When orthorhombic ReW2 (Cmmm, orthorhombic) is calculated with PET-OMat-S (machine-learned potential), the conventional cell volume is 189.7 Å³, the number of formula units Z is 4 and the volume per atom is 15.81 Å³.
We ran r2SCAN on cubic Ni7Si (Fm-3m, cubic) (remark: doubtful) and found that its volume of the conventional unit cell (Z = 4) is 335.8 Å³ and its volume per atom is 10.50 Å³.
When orthorhombic sodium thiophosphate (Pmn21, orthorhombic) is calculated with r2SCAN, the volume of the conventional unit cell (16 atoms) is 413.0 Å³.
When monoclinic LiSbSe2 (Cm, monoclinic) is calculated with SevenNet-0 (machine-learned potential) (remark: doubtful), the volume of the conventional unit cell is 193.3 Å³ and the number of formula units Z is 2.
When monoclinic IrRh2CoLa8 (P2/m, monoclinic) is calculated with r2SCAN, the cell volume is 391.0 Å³ and the number of formula units Z is 1.
We ran PBEsol on monoclinic Mg2Ba3As4 (C2/m, monoclinic) and found that its conventional cell volume is 516.2 Å³ and its number of atoms in the cell is 18.
When Rb3K2CuAs2 (R-3m) is calculated with HSE06, the cell volume (hexagonal axes, Z = 3) is 802.4 Å³ and the volume per atom is 33.43 Å³.
We ran r2SCAN on tetragonal Zn5Ni2Li (P4/mmm, tetragonal) and found that its cell volume (8 atoms) is 98.80 Å³.
We ran r²SCAN+rVV10 on orthorhombic stannous fluoride and found that its cell volume V is 204.1 Å³ and its number of formula units Z is 4.
When monoclinic Ca3NF3 (P21/m, monoclinic) is calculated with HSE06, the unit cell volume (Z = 2) is 214.9 Å³ and the volume per atom is 15.35 Å³.
When Cs2CeS2Cl2 (I4/mmm) is calculated with r²SCAN+rVV10, the unit-cell volume is 489.3 Å³ and the number of atoms in the cell is 14.
We ran PET-OMat-S (machine-learned potential) on CoNiCu (P3m1) and found that its unit cell volume (Z = 1) is 33.39 Å³.
We ran HSE06 on hexagonal NbTi2C2Si (P-6m2, hexagonal) and found that its unit cell volume is 145.3 Å³ and its number of formula units Z is 2.
We ran PBEsol on gallium arsenide and found that its unit cell volume (8 atoms) is 181.4 Å³.
When tetragonal iron(II) oxide (I4/mmm, tetragonal) is calculated with r2SCAN (remark: not the ground state), the unit cell volume (Z = 2) is 39.71 Å³.
We ran SevenNet-l3i5 (machine-learned potential) on NiCoCu4Al6 (P2/m) and found that its conventional cell volume (12 atoms) is 159.5 Å³.
We ran r²SCAN+SOC on orthorhombic RuTiSi (Pnma, orthorhombic) and found that its unit cell volume (12 atoms) is 173.1 Å³ and its volume per atom is 14.42 Å³.
When tetragonal GaPt2Ti3 (P4/mmm, tetragonal) is calculated with HSEsol, the conventional cell volume (Z = 1) is 89.24 Å³ and the volume per atom is 14.87 Å³.
We ran r2SCAN on tetragonal LaCa4Te5 (I4/m, tetragonal) and found that its conventional cell volume is 654.8 Å³, its number of formula units Z is 2 and its volume per atom is 32.74 Å³.
When cubic TiAg3NaS4 (P-43m, cubic) is calculated with PBEsol (remark: doubtful: two programs disagree under PBEsol), the cell volume is 208.9 Å³, the number of formula units Z is 1 and the volume per atom is 23.21 Å³.
When monoclinic BiDy2PrCs4SeS7 (Cm, monoclinic) is calculated with r2SCAN, the conventional cell volume (32 atoms) is 980.5 Å³ and the volume per atom is 30.64 Å³.
We ran PET-OMat-S (machine-learned potential) on monoclinic Ga4NPAs2 (Cm, monoclinic) and found that its unit-cell volume is 312.9 Å³ and its number of formula units Z is 2.
We ran r²SCAN+rVV10 on triclinic LaSr12Ba4AsS16 (P-1, triclinic) and found that its unit cell volume (Z = 2) is 1950 Å³.
When orthorhombic ZrTiHf2O8 (Amm2, orthorhombic) is calculated with PBEsol, the cell volume is 256.0 Å³, the number of formula units Z is 2 and the volume per atom is 10.66 Å³.
We ran LDA on orthorhombic indium(I) chloride (Cmcm, orthorhombic) and found that its unit cell volume is 209.3 Å³ and its number of formula units Z is 4.
We ran PBEsol on trigonal InSc2Y3As6 (P3m1, trigonal) and found that its cell volume (12 atoms) is 267.1 Å³ and its volume per atom is 22.26 Å³.
We ran r2SCAN on monoclinic AlCdCuS3 (Cm, monoclinic) and found that its unit cell volume (12 atoms) is 245.5 Å³ and its volume per atom is 20.46 Å³.
When Sr3In2Cu2O5Se2 (I4/mmm) is calculated with r2SCAN, the unit cell volume is 469.3 Å³ and the number of formula units Z is 2.
We ran r²SCAN+rVV10 on trigonal NbTaVC3 (P-3m1, trigonal) and found that its cell volume is 125.0 Å³ and its number of atoms in the cell is 12.
We ran r2SCAN on monoclinic silver dimolybdate (P21/c, monoclinic) and found that its conventional cell volume is 593.1 Å³, its number of formula units Z is 4 and its volume per atom is 13.48 Å³.
We ran r2SCAN on orthorhombic BiAuRb2 (Cmcm, orthorhombic) and found that its volume of the unit cell (Z = 4) is 636.6 Å³.
When rhombohedral iron (R-3m, rhombohedral) is calculated with PBEsol, the unit cell volume (hexagonal axes, 9 atoms) is 88.54 Å³.